Computed values

With r2SCAN+rVV10, we obtain for SnI$_{2}$ (C2/m) an average vibrational frequency of the tin atoms of 70 cm⁻¹ and an average vibrational frequency of the iodine atoms of 70 cm⁻¹. Calculations on Li4CoO4 (P-1) with r2SCAN+U yield a formation energy of -1.74 eV per atom. Calculations on RhZnAgF$_{6}$ (P$\bar{3}$1c) with r2SCAN meta-GGA yield an average vibrational frequency of the silver atoms of 87 cm⁻¹, an average vibrational frequency of the zinc atoms of 182 cm⁻¹, an average vibrational frequency of the rhodium atoms of 251 cm⁻¹ and an average vibrational frequency of the fluorine atoms of 306 cm⁻¹. Calculations on AgHf2Te4 (P2/m) with r2SCAN+rVV10 yield a magnetic moment of 0.00 μ_B/atom. With r2SCAN+rVV10, we obtain for Cd$_{2}$Cs$_{3}$Br$_{5}$Cl$_{2}$ (I4/mmm) a m$_{e}$* (DOS) of 0.56 m0, an effective density of states at the conduction band edge at room temperature of 1.1e+19 cm⁻³, an energy distance from the lowest conduction band to the next of 1.36 eV, a hole effective mass m$_{p}$* of 2.8 m0, a hole density-of-states effective mass of 6.4 m0 and a N$_{v}$ at room temperature of 4.1e+20 cm⁻³. With r2SCAN meta-GGA, we obtain for Zn$_{3}$Ti$_{4}$ (P6/mmm) a bare Drude plasma energy of 4.35 eV, a smallest eigenvalue of the unscreened plasma frequency tensor of 3.93 eV, a ħω of the lowest plasmon of 15.35 eV, a localised surface plasmon Q factor (−ε$_{1}$/ε$_{2}$) for 633 nm light of 0.16, a solar absorptivity of the opaque material of 40 % and a light transmittance τ$_{v}$ of a 10 nm layer of 25 %. Calculations on FeTiGe$_{2}$ (P4/nmm) with r2SCAN meta-GGA yield an ω$_{p}$ of 2.93 eV, a root-mean-square Fermi velocity of 3.35 ×10⁵ m/s, a ρ$_{0}$ × λ of 21.8 ×10⁻¹⁶ Ω m², a plasma frequency along the direction where it is lowest of 1.00 eV, a maximum plasma frequency of 3.51 eV and a best-axis ρλ of 15.4 ×10⁻¹⁶ Ω m². With r2SCAN meta-GGA, we obtain for Au$_{2}$PdZr (Pmmn) a rigidity modulus of 49 GPa and an elastic modulus of 134 GPa. Calculations on Co on the Ga site in GaRb$_{3}$F$_{6}$ (P$\bar{1}$) (site fraction 1/4) with r2SCAN+rVV10 yield a total magnetization of the cell of 4 μ_B and a largest local spin magnetic moment μ$_{spin}$ of 3.205 μ_B. With r2SCAN, from the elastic constants, we obtain for AlGa$_{3}$N$_{4}$ (Pm) a polycrystalline longitudinal sound velocity of 8.11 km/s, a polycrystalline transverse sound velocity of 4.66 km/s and a Debye characteristic temperature from elastic data of 688 K. Calculations on AlNi$_{4}$La$_{2}$P$_{3}$ (P$\bar{4}$m2) with r2SCAN meta-GGA yield an imaginary dielectric function ε$_{2}$ (interband only) at 0.5 eV of 59, an imaginary dielectric function ε$_{2}$ (interband only) at 0.75 eV of 28, an imaginary dielectric function ε$_{2}$ (interband only) at 1 eV of 17, an imaginary dielectric function ε$_{2}$ (interband only) at 1.25 eV of 16, an imaginary dielectric function ε$_{2}$ (interband only) at 1.5 eV of 15 and an imaginary dielectric function ε$_{2}$ (interband only) at 2 eV of 13. With r2SCAN meta-GGA, we obtain for BaUPO2 (Cmcm) a shortest U–O distance of 1.92 Å, a shortest Ba–O distance of 2.79 Å and a shortest U–P distance of 2.91 Å. With r2SCAN+rVV10, we obtain for Cs$_{5}$Sb$_{2}$Br$_{2}$ (Cmce) an energy above the convex hull of 29 meV/atom, a crystal binding energy relative to isolated atoms of 2.62 eV per atom, a volumetric mass density of 4.21 g cm⁻³ and a formation enthalpy with spin-orbit coupling of -1.237 eV per atom. Calculations on PdCo$_{2}$Ti$_{2}$ (P4/mbm) with r2SCAN meta-GGA yield a magnetic moment of 0.00 μ_B/atom. With BEEF-vdW, we obtain for the (010) surface of Ti3C2O (C2/m) (4.5 Å film) a theoretical band gap of 0.00 eV. Calculations on the (001) surface of perovskite SrIrO3 (Pnma) (ending in half a plane of Sr2Ir2 over O) with r2SCAN meta-GGA yield a magnetization integrated within the sphere around each topmost Ir atom of 0.30 μ_B. Calculations on Bi on the Sn site (site 2 of 2) in Sn$_{4}$TaSe$_{10}$ (P$\bar{3}$m1) (site fraction 1/12) with rev-vdW-DF2 yield a density of states N(E) averaged over approximately E$_{F}$ ± 0.4 eV of 0.252 states/eV per atom. Calculations on CdAs$_{2}$ (I4$_{1}$22) with r2SCAN+rVV10 yield a formation energy of -0.13 eV per atom. In experiments on it, the formation enthalpy is -4.2 kcal/mol, or -0.0607 eV/atom (298 K). With r2SCAN0, we obtain for β-BeO (-1% uniaxial strain parallel to [001]) a theoretical E$_{g}$^dir of 10.43 eV. Experiment gives unstrained BeO (P63mc) a band gap of 10.6 eV. With r2SCAN meta-GGA, we obtain for V3PtC (Pm-3m) a rigidity modulus of 140 GPa, an elastic modulus of 348 GPa, a Poisson ratio of 0.24, a volumetric mass density of 9.60 g cm⁻³, a bulk modulus of elasticity of 225 GPa and an A$_{U}$ of 0.19. With BEEF-vdW, we obtain for SbAsTe$_{3}$ (C2/m) a formation energy of -0.04 eV per atom. With r2SCAN meta-GGA, we obtain for GaRuCa (P4/nmm) a partial DOS of Ca 3d states at E$_{F}$ per eV and Ca atom of 0.28, a partial DOS of Ru 4d states at E$_{F}$ per eV and Ru atom of 0.74, a partial DOS of Ga 4s states at E$_{F}$ per eV and Ga atom of 0.046 and a partial DOS of Ga 4p states at E$_{F}$ per eV and Ga atom of 0.42. With r2SCAN meta-GGA, we obtain for Sn$_{3}$Pt$_{4}$ScBa$_{2}$ (P$\bar{4}$m2) a bare Drude plasma energy of 3.34 eV, a smallest eigenvalue of the unscreened plasma frequency tensor of 2.14 eV, a ħω of the lowest plasmon of 11.91 eV, a localised surface plasmon Q factor (−ε$_{1}$/ε$_{2}$) for 633 nm light of 0.27, a solar absorptivity of the opaque material of 45 % and a light transmittance τ$_{v}$ of a 10 nm layer of 39 %. With r2SCAN meta-GGA, we obtain for Ti3Fe2Sn3 (P-62m) a Néel temperature of 490 K and a mean-field ordering temperature of 636 K.